Zr2FeIr intermetallic (space group P4/mmm) by r2SCAN => interband ε2 (0.5 eV) 65, interband ε2 (0.75 eV) 45, interband ε2 (1 eV) 34, interband ε2 (1.25 eV) 27, interband ε2 (1.5 eV) 23, interband ε2 (2 eV) 18
Mg5Al9 (space group R-3m) by r2SCAN => interband ε2 (0.5 eV) 193, interband ε2 (0.75 eV) 139, interband ε2 (1 eV) 84, interband ε2 (1.25 eV) 62, interband ε2 (1.5 eV) 42, interband ε2 (2 eV) 24
TiWRh6 intermetallic (space group P4/mmm) by r2SCAN => interband ε2 (0.5 eV) 23, interband ε2 (0.75 eV) 28, interband ε2 (1 eV) 49, interband ε2 (1.25 eV) 45, interband ε2 (1.5 eV) 56, interband ε2 (2 eV) 51
Sc2Ga (space group P63/mmc) by r2SCAN => interband ε2 (0.5 eV) 20, interband ε2 (0.75 eV) 15, interband ε2 (1 eV) 23, interband ε2 (1.25 eV) 32, interband ε2 (1.5 eV) 25, interband ε2 (2 eV) 16